Calculated properties

Formula & Symmetry & Case & Functional & Result & experiment \\
\hline
Ti2Al2C3 & C2/m, #12 & - & PBEsol+DMFT & electronic heat capacity coefficient γ 6.503 mJ/(mol K²) & - \\
VIr3 & Pm-3m & - & PBEsol+DMFT & electronic heat capacity coefficient γ 5.340 mJ/(mol K²) & - \\
VRu2MoN4 & P3m1, #156 & - & PBEsol+DMFT & electronic heat capacity coefficient γ 12.840 mJ/(mol K²) & - \\
Sr3Ca3TiS8 & R-3m & - & r2SCAN+rVV10 & vibrational entropy (50 K) 33 J/(mol K); vibrational entropy (100 K) 129 J/(mol K); vibrational entropy (200 K) 315 J/(mol K); vibrational entropy (298 K) 447 J/(mol K); vibrational entropy (600 K) 698 J/(mol K); vibrational entropy (1000 K) 886 J/(mol K) & - \\
TaNbW & C2/m, #12 & - & r2SCAN & energy above hull 19 meV/atom; cohesive energy 7.50 eV/atom; states at Fermi level 0.93 per eV per atom; unenhanced Sommerfeld coefficient 6.60 mJ/(mol K²); density 14.72 g/cm³; formation energy with spin-orbit coupling -0.046 eV/atom & - \\
Y2RuGeSi & C2/m, #12 & - & r2SCAN & energy above hull 119 meV/atom; cohesive energy 5.47 eV/atom; states at Fermi level 0.49 per eV per atom; unenhanced Sommerfeld coefficient 5.80 mJ/(mol K²); density 6.21 g/cm³ & - \\
MnFe3Co & Imm2, #44 & - & PBEsol+DMFT & electronic heat capacity coefficient γ 38.225 mJ/(mol K²) & - \\
Fe2Ga & I4/mcm, #140 & - & PBEsol+DMFT & electronic heat capacity coefficient γ 114.66 mJ/(mol K²) & - \\
NiMn2O8 & P-3, #147 & - & r2SCAN+U+rVV10 & isochoric heat capacity (50 K) 37 J/(mol K); isochoric heat capacity (100 K) 89 J/(mol K); isochoric heat capacity (200 K) 155 J/(mol K); isochoric heat capacity (298 K) 192 J/(mol K); isochoric heat capacity (600 K) 243 J/(mol K); isochoric heat capacity (1000 K) 262 J/(mol K) & - \\
PdNiCu3 & C2/c, #15 & - & PBEsol+DMFT & electronic heat capacity coefficient γ 9.145 mJ/(mol K²) & - \\
La3O2N & Fddd, #70 & - & r2SCAN & energy above hull 0.0 meV/atom; cohesive energy 6.32 eV/atom; states at Fermi level 0.34 per eV per atom; unenhanced Sommerfeld coefficient 4.74 mJ/(mol K²); density 7.31 g/cm³ & - \\
Zr3Rh5 & Cmcm, #63 & - & r2SCAN & energy above hull 0.0 meV/atom; cohesive energy 6.40 eV/atom; states at Fermi level 0.36 per eV per atom; unenhanced Sommerfeld coefficient 6.88 mJ/(mol K²); density 9.95 g/cm³ & - \\
In9GaBi2 & P4/mmm & - & r2SCAN & cohesive energy 2.37 eV/atom; states at Fermi level 0.40 per eV per atom; unenhanced Sommerfeld coefficient 11.3 mJ/(mol K²); density 7.80 g/cm³; formation energy with spin-orbit coupling 0.051 eV/atom & - \\
Ca3Ni2 & Cmmm, #65 & - & r2SCAN & energy above hull 54 meV/atom; cohesive energy 3.16 eV/atom; states at Fermi level 0.61 per eV per atom; unenhanced Sommerfeld coefficient 7.15 mJ/(mol K²); density 3.09 g/cm³ & - \\
magnesite (magnesium carbonate) (MgCO3) & - & under 5 GPa & PBEsol & lowest optical phonon at the zone centre (negative if imaginary) 222.8 cm⁻¹; mean linear thermal expansion coefficient at 300 K 8.619 10⁻⁶/K; mean Grüneisen parameter at 300 K 1.243; heat capacity at constant pressure at 300 K 74.55 J/(mol K); entropy at 298.15 K 61.55 J/(mol K) & MgCO3 (R-3c) at ambient pressure: heat capacity 76.1 J/(mol K) (298 K); MgCO3 (calcite type, R-3c) at ambient pressure: linear thermal expansion coefficient 11 10⁻⁶/K (mean, one-third of volume expansion); MgCO3 (magnesite, R-3c) at ambient pressure: Grüneisen parameter 1.32 (298 K), standard entropy 65.69 J/(mol K) (298.15 K) \\
PtNiGe2Si2 & R-3m & - & PBEsol+DMFT & electronic heat capacity coefficient γ 4.812 mJ/(mol K²) & - \\
LaPd2SiH & Cmcm, #63 & - & r2SCAN & energy above hull 0.0 meV/atom; cohesive energy 4.68 eV/atom; states at Fermi level 0.30 per eV per atom; unenhanced Sommerfeld coefficient 3.50 mJ/(mol K²); density 7.93 g/cm³ & - \\
Ni12SnB5 & Immm, #71 & - & r2SCAN & energy above hull 87 meV/atom; cohesive energy 5.19 eV/atom; states at Fermi level 0.52 per eV per atom; unenhanced Sommerfeld coefficient 22.1 mJ/(mol K²); density 8.43 g/cm³; formation energy with spin-orbit coupling -0.190 eV/atom & - \\
MnAl6Ge2 & P-62m, #189 & - & PBEsol+DMFT & electronic heat capacity coefficient γ 14.427 mJ/(mol K²) & - \\
Ti2Ta3 & C2/m, #12 & - & PBEsol+DMFT & electronic heat capacity coefficient γ 21.225 mJ/(mol K²) & - \\
Ca4Ag2Zn & R-3m & - & r2SCAN & energy above hull 69 meV/atom; cohesive energy 2.42 eV/atom; states at Fermi level 0.94 per eV per atom; unenhanced Sommerfeld coefficient 15.47 mJ/(mol K²); density 3.73 g/cm³ & - \\
Fe7Zn & Fm-3m, #225 & - & r2SCAN & energy above hull 65 meV/atom; cohesive energy 4.21 eV/atom; states at Fermi level 0.54 per eV per atom; unenhanced Sommerfeld coefficient 10.24 mJ/(mol K²); density 7.79 g/cm³ & - \\
CaPtP & P63/mmc, #194 & - & PET-OMAD-S (machine-learned potential) & lowest optical phonon at the zone centre (negative if imaginary) 57.89 cm⁻¹; mean linear thermal expansion coefficient at 300 K 11.62 10⁻⁶/K; mean Grüneisen parameter at 300 K 1.486; heat capacity at constant pressure at 300 K 70.05 J/(mol K); entropy at 298.15 K 98.31 J/(mol K) & - \\
RbCd(CO3)F & P-6c2, #188 & - & r2SCAN & vibrational entropy (50 K) 23.8 J/(mol K); vibrational entropy (100 K) 67.2 J/(mol K); vibrational entropy (200 K) 135.1 J/(mol K); vibrational entropy (298 K) 182.7 J/(mol K); vibrational entropy (600 K) 281.4 J/(mol K); vibrational entropy (1000 K) 363.3 J/(mol K) & - \\